| compound | symmetry | functional | remark | result | observed |
|---|---|---|---|---|---|
| RaSr$_{3}$Sn$_{4}$O$_{12}$ | Amm2, #38 | r²SCAN | - | hull distance 17 meV per atom; cohesive energy 5.13 eV atom⁻¹; calculated density 7.04 g cm⁻³; E$_{form}$ (SOC) -2.430 eV atom⁻¹ | - |
| Mg$_{2}$ZnGa | Amm2, #38 | r²SCAN | - | stiffness matrix element C$_{11}$ 132 GPa; stiffness matrix element C$_{12}$ 36.7 GPa; stiffness matrix element C$_{13}$ 27.9 GPa; stiffness matrix element C$_{22}$ 57.4 GPa; stiffness matrix element C$_{23}$ 44.7 GPa; stiffness matrix element C$_{33}$ 122 GPa | - |
| UHSe | P$\bar{6}$m2, #187 | r²SCAN | - | calculated E$_{g}$^SOC 0.00 eV | - |
| HfTaP | Pnma, #62 | r²SCAN | - | stiffness matrix element C$_{44}$ 139 GPa; stiffness matrix element C$_{55}$ 87.5 GPa; stiffness matrix element C$_{66}$ 148 GPa | - |
| melt-quenched amorphous (PbO)$_{0.575}$(Ga$_{2}$O$_{3}$)$_{0.25}$(TeO$_{2}$)$_{0.175}$ | - | r2SCAN+rVV10 | a learned potential made the glass | electronic dielectric constant ε$_{el}$ 4.31; static dielectric constant 17.8 | - |
| diamond (carbon) | - | r2SCAN+rVV10 | without LO-TO splitting | highest-frequency Γ mode without LO–TO splitting 1326 1/cm | highest zone-centre phonon 1332 cm⁻¹ (diamond, single crystal, Raman) |
| stannite Cu$_{2}$BeSnSe$_{4}$ | I$\bar{4}$2m, #121 | r2SCAN+rVV10 | - | formation energy from the elements -0.47 eV atom⁻¹ | - |
| AgMgInS3 | Cm | r2SCAN+rVV10 | - | modulus of rigidity 15 GPa; Young's modulus E 42 GPa | - |